Simulation summary

Na2CaAu2 (P42/mnm) was studied in r²SCAN, where its volume of the conventional unit cell (Z = 4) equals 492.4 Å³. Within r²SCAN, Al7AsSb6 (I-4m2) is found to have a volume of the conventional unit cell (Z = 2) of 796.9 Å³. Within r²SCAN, K2BaMo2O8 (R-3m) is found to have a volume of the conventional unit cell (hexagonal axes, 39 atoms) of 667.7 Å³. Within r²SCAN, SnTe (Pnma) is found to have a volume of the conventional unit cell (Z = 4) of 264.4 Å³. Ca2HfNb3Ir4 (C222) was studied in PBEsol, where its volume of the conventional unit cell (Z = 2) equals 409.9 Å³. GaF2 (Pmma) was studied in r²SCAN+rVV10, where its volume of the conventional unit cell (Z = 4) equals 169.0 Å³. BaSrNbMoO6 (I-4) was studied in r²SCAN+rVV10, where its volume of the conventional unit cell equals 265.8 Å³ and its number of formula units Z equals 2. Within r²SCAN, RuIr2Ag (P3m1) is found to have a volume of the conventional unit cell (4 atoms) of 59.10 Å³ and a volume per atom of 14.78 Å³. Within r²SCAN, NbAsO4 (C2/c) is found to have a volume of the conventional unit cell of 316.6 Å³ and a number of formula units Z of 4. Tl2ZnI4 (P21) was studied in r²SCAN+rVV10, where its volume of the conventional unit cell equals 542.1 Å³ and its number of atoms in the cell equals 14. Within LDA, Ba2ZnSn (Imm2) is found to have a volume of the conventional unit cell (8 atoms) of 243.7 Å³ and a volume per atom of 30.47 Å³. TiTaCo3Cu (R3m) was studied in PBEsol, where its volume of the conventional unit cell (hexagonal axes) equals 219.9 Å³ and its number of formula units Z equals 3.